Computed values

Ni2Se3 (nickel selenide) (R-3m, no. 166) (using the Pt2Se3 cell parameters) was studied in LDA, where its average DOS within approximately ±0.2 eV of the Fermi level equals 0.563 states/eV per atom.

Within r2SCAN, Ba3Si2 (barium silicide) (Cmmm, no. 65) is found to have an E_form of -0.37 eV per atom.

Within r2SCAN, the Ba-Ca-Cu compound Ba2CaCu2 (P4/mbm, no. 127) is found to have a CIE L* of 77, a CIE a* of 2, a b* coordinate in CIELAB colour space of 5 and a chroma in the CIE L*a*b* colour space of 6.

Within r2SCAN shifted to the HSE06 gap, Na3OsH7 (sodium osmium hydride) (P42/mnm, no. 136) is found to have a photon energy at which the direct absorption coefficient reaches 1 μm⁻¹ of 4.12 eV, a calculated excess of the optical onset over the energy gap of 0.20 eV, a photon energy at which the direct absorption coefficient reaches 10 μm⁻¹ of 5.06 eV, an α_dir(589 nm) of 0.00 per μm and a theoretical maximum power conversion efficiency of a 0.5 μm thick solar cell from direct absorption of 0.0 %.

Ca2Ni3RuSi4 (P-4m2) was studied in r2SCAN, where its plasma energy equals 4.23 eV, its Fermi velocity v_F (rms) equals 4.96 ×10⁵ m/s, its resistivity–mean free path product (ρλ) equals 14.7 ×10⁻¹⁶ Ω m², its minimum unscreened plasma frequency equals 3.43 eV, its highest plasma frequency ω_p in any direction equals 4.57 eV and its figure of merit ρλ along the optimal transport axis equals 12.4 ×10⁻¹⁶ Ω m².

Nb2Ti4C3As3 (C2/c, no. 15) was studied in r2SCAN, where its plasma energy equals 2.74 eV, its Fermi velocity v_F (rms) equals 3.17 ×10⁵ m/s, its resistivity–mean free path product (ρλ) equals 21.6 ×10⁻¹⁶ Ω m², its minimum unscreened plasma frequency equals 2.32 eV, its highest plasma frequency ω_p in any direction equals 2.93 eV and its figure of merit ρλ along the optimal transport axis equals 18.4 ×10⁻¹⁶ Ω m².

Within r2SCAN, a neutral P-site vacancy (site 1 of 5) in Al5Ga3P5As3 (Cm, no. 8) (calculated in a cell of 32 atoms) (remark: doubtful) is found to have a total magnetic moment per cell of 0.333 μB and a largest local spin magnetic moment μ_spin of 0.063 μB.

Within PBEsol, Au2CdGeS3Se (Cm) is found to have a cell volume per atom of 22.5 Å3/atom.

The (21-31) facet of Ho6IrO12 (holmium iridium oxide) (R-3, no. 148) was studied in r2SCAN, where its surface energy per unit area equals 1.18 J/m^2.

anorpiment (As2S3) (P-1, no. 2) (at a temperature of 300 K) was studied in r2SCAN+rVV10, where its grain-interior phonon thermal conductivity parallel to a at 100 nm grain size equals 1.6 W/m·K, its lattice thermal conductivity along the b axis within a single 100 nm grain equals 1.4 W/m·K and its intragranular κ_lat along the c axis (grain size 100 nm) equals 0.66 W/m·K.

Within r2SCAN, RuPt6Zn (P4/mmm) is found to have an average Bader volume of Ru of 13.1 Å3, an average Bader volume of Pt of 16.1 Å3 and an average Bader volume of Zn of 9.9 Å3.

Within HSE06, the (21-34) surface of La6MoO12 (R-3) (ending in 2 O over La6MoO8, from the bulk band edges) is found to have a surface electron affinity χ of 1.98 eV.

Within r2SCAN, Pd2SnGe (palladium tin germanide) (P21/m, no. 11) is found to have an electronic DOS at the Fermi energy of 0.30 per eV per atom.

LaBiO2Cl2 (P4mm) was studied in r2SCAN, where its cell volume per atom equals 19.2 Å3/atom.

Sr3ThTe7 (strontium thorium telluride) (Imm2, no. 44) was studied in r2SCAN+rVV10, where its ρ × λ (worst axis) equals 730 ×10⁻¹⁶ Ω m².

BaZn4O5 (barium zinc oxide) (P1, no. 1) was studied in r2SCAN, where its cell volume per atom equals 13.9 Å3/atom.